First-principles data

When Ru [Fm-3m, no. 225] is calculated with r2SCAN, the unit cell volume (4 atoms) is 54.43 Å³ and the volume per atom is 13.61 Å³.
We ran r2SCAN on Sc<sub>6</sub>Co<sub>2</sub>Rh [Immm, no. 71] and found that its unit cell volume (36 atoms) is 675.4 Å³ and its volume per atom is 18.76 Å³.
When SmBN<sub>2</sub> [R-3c, no. 167] is calculated with r2SCAN, the unit cell volume (hexagonal axes, 72 atoms) is 851.0 Å³.
When PtNiB2 [Pmn21] is calculated with vdW-DF2, the unit cell volume is 87.03 Å³, the number of atoms in the cell is 8 and the volume per atom is 10.88 Å³.
We ran r²SCAN+rVV10 on C32H24Cl2Cu2N4O6 [P-1] and found that its unit cell volume is 699.3 Å³ and its number of formula units Z is 1.
When TlCdHfF<sub>7</sub> [Cmcm, no. 63] is calculated with r2SCAN, the unit cell volume (40 atoms) is 639.6 Å³.
We ran optB86b-vdW on chalcopyrite BeGeP<sub>2</sub> and found that its unit cell volume (Z = 4) is 280.5 Å³.
When HgPb<sub>4</sub>S<sub>3</sub>Se<sub>2</sub> [I4/mmm, no. 139] is calculated with r2SCAN, the unit cell volume (20 atoms) is 546.6 Å³ and the volume per atom is 27.33 Å³.